Calculated properties

Within HSE06 hybrid DFT, LuTiTaO6 (P3, no. 143) is found to have a total spin moment of 0.00 μB per formula unit. Within r²SCAN+U, CuV(PO4)2 (P-1, no. 2) is found to have a total spin moment of 0.00 μB per formula unit. DyScHfRu3 (P4mm, no. 99) was studied in DFT (PBEsol) (remark: 4f moments left out), where its total spin moment equals 0.00 μB per formula unit. V5B2S2 (Cmce, no. 64) was studied in DFT (PBEsol), where its total spin moment equals 0.00 μB per formula unit. CaTbBiTe (P4/mmm, no. 123) was studied in DFT (PBEsol) (remark: 4f moments left out), where its total spin moment equals 0.00 μB per formula unit. Within r2SCAN meta-GGA, HfSi2O6 (C2/c) is found to have a total spin moment of 0.00 μB per formula unit. CoRu2Fe (P4/mmm, no. 123) was studied in BLYP+SOC (remark: doubtful), where its total spin moment equals 0.23 μB per formula unit. IrSi4O10 (P4/ncc, no. 130) was studied in BEEF-vdW (remark: another spin order may be lower), where its total spin moment equals 3.0 μB per formula unit. Within r2SCAN meta-GGA, MnPt2Zn (R-3m, no. 166) is found to have a total spin moment of 0.00 μB per formula unit. Within HSE06 hybrid DFT, Fe7Co (R-3m, no. 166) is found to have a total spin moment of 22.09 μB per formula unit. Within mTASK, Mn2FeHf3Sb6 (P-31m, no. 162) (remark: another spin order may be lower) is found to have a total spin moment of 12.64 μB per formula unit. Within r²SCAN+rVV10, Sc11Te12Se6 (C2/m, no. 12) is found to have a total spin moment of 0.00 μB per formula unit. Within r2SCAN meta-GGA, SmReB2 (Pnma, no. 62) (remark: 4f moments left out) is found to have a total spin moment of 0.00 μB per formula unit. ReCo2 (Fd-3m, no. 227) was studied in r2SCAN meta-GGA, where its total spin moment equals 3.83 μB per formula unit. Within HSE06 hybrid DFT, LiPa3O8 (I4/mmm) is found to have a total spin moment of 0.00 μB per formula unit. Within HSE06 hybrid DFT, inverse Heusler Mn2RuSn (F-43m, no. 216) (remark: other calculations of this phase find no net moment) is found to have a total spin moment of 8.17 μB per formula unit. VP2O7 (P21/c, no. 14) was studied in RPBE, where its total spin moment equals 1.0 μB per formula unit. Ag2CdSnSe3S (Cm, no. 8) was studied in r2SCAN meta-GGA, where its total spin moment equals 0.00 μB per formula unit. Within r2SCAN meta-GGA, TiNiRh2 (Cmcm, no. 63) is found to have a total spin moment of 1.02 μB per formula unit. spinel CdCo2O4 was studied in r2SCAN meta-GGA, where its total spin moment equals 0.00 μB per formula unit. Cd2In3MnS8 (R-3m, no. 166) was studied in DFT-LDA (remark: another spin order may be lower), where its total spin moment equals 2.26 μB per formula unit. Rb4NaVWO4F8 (Cm, no. 8) was studied in r²SCAN+rVV10, where its total spin moment equals 0.00 μB per formula unit. Within r2SCAN meta-GGA, U3TaC4 (P2/c, no. 13) is found to have a total spin moment of 2.5 μB per formula unit. Within r²SCAN+SOC, TaCo2Al (Fm-3m, no. 225) is found to have a total spin moment of 2.00 μB per formula unit.